* T-yttrium tantalate (101) surface (I4₁/a, No. 88), outermost layer O, subsurface Y, from the bulk band edges: DFT-HSE06 surface electron affinity 0.37 eV
* strontium calcium telluride Sr₅CaTe₆ (C2/m, No. 12), (131) face, outermost layer Sr₅CaTe₆, subsurface Sr₅CaTe₆, from the bulk band edges: DFT-HSE06 surface electron affinity 2.46 eV
* YS2 (P21/c), (001) surface, 7.7 Å film: optB86b-vdW surface electron affinity 4.35 eV
* chromium silicon telluride (0001) surface (R3̄, No. 148), outermost layer 3 Te, subsurface Si, from the bulk band edges: DFT-HSE06 surface electron affinity 4.51 eV
* huntite CaMg₃(CO₃)₄ (011̄2) surface, outermost layer a half layer of O, subsurface MgC, a half layer of O and O, from the bulk band edges: DFT-r2SCAN surface electron affinity 0.97 eV
* BeCdGe2As4 (I-4), (100) surface, ending in half a plane of As over As, from the bulk band edges: DFT-r2SCAN surface electron affinity 4.28 eV
* SnNb2O6 (C2/c), (110) surface, ending in O over Sn, half a plane of O, Nb, 2 O and O, from the bulk band edges: DFT-r2SCAN surface electron affinity 3.82 eV
* zinc molybdenum nitride ZnMoN₂ (P6₃mc, No. 186), (112̄0) face, 5.8 Å film: r²SCAN+SOC surface electron affinity 3.73 eV
* calcium lanthanum zirconium oxide CaLa₂ZrO₆ (R3̄, No. 148), (101̄0) face, 5.2 Å film: DFT-PBEsol surface electron affinity 1.86 eV
* AgCu2PS4 (Pmn21), (120) surface, ending in CuS over Ag, S and 2 S, from the bulk band edges: DFT-HSE06 surface electron affinity 3.36 eV
* MgAg2GeTe4 (I-42m), (100) surface, 15.8 Å film: DFT-HSE06 surface electron affinity 5.26 eV
* Ge₉C (010) surface (Cm, No. 8), 7.7 Å film: HSE03 surface electron affinity 4.48 eV
* wurtzite-derived Zn₂PN₃ (010) surface, outermost layer N, subsurface Zn₂P, from the bulk band edges: DFT-r2SCAN surface electron affinity 2.56 eV
* MgSi₂B₁₂ (101) surface (Pnma, No. 62), outermost layer B, subsurface SiB₃, from the bulk band edges: DFT-HSE06 surface electron affinity 2.73 eV
* Ca₂PN₃ (001) surface (Cmce, No. 64), 5.6 Å film: DFT (LDA) surface electron affinity 2.25 eV
* orthorhombic praseodymium gallate (001) surface, outermost layer 2 O, subsurface O, from the bulk band edges: DFT-r2SCAN (remark: 4f levels left out) surface electron affinity 2.21 eV
* BaGeS₃ (001) surface (P2₁/c, No. 14), outermost layer BaS, subsurface S, from the bulk band edges: DFT-HSE06 surface electron affinity 2.13 eV
* La2NbO5 (I4/m), (101) surface, ending in O over La, from the bulk band edges: DFT-r2SCAN surface electron affinity 3.07 eV
* barium neodymium cobalt oxide BaNd₂CoO₅ (Immm, No. 71), (011) face, outermost layer a half layer of Ba, subsurface O, from the bulk band edges: r²SCAN+U (remark: 4f levels left out) surface electron affinity 0.66 eV
* cubic lanthanum aluminate (110) surface (Pm3̄m, No. 221), outermost layer a half layer of O, subsurface LaAlO, from the bulk band edges: DFT-r2SCAN surface electron affinity 2.66 eV
* KHgSbS₃ (113̄) surface (C2/c, No. 15), outermost layer a half layer of K, subsurface S, from the bulk band edges: r²SCAN+rVV10 surface electron affinity 2.96 eV
* Cu2SnBr6, neutral Br vacancy in a sheet, 36-atom cell: r²SCAN+D3(BJ) electron affinity 5.62 eV
* strontium platinum sulfide SrPt₂S₄ (P2₁/m, No. 11), (001) face, outermost layer a half layer of Sr₂S₂, subsurface S, from the bulk band edges: DFT-r2SCAN surface electron affinity 2.32 eV
* Cu₂SiSeTe₂ (010) surface (Cmc2₁, No. 36), 3.5 Å film: DFT-HSE06 surface electron affinity 3.46 eV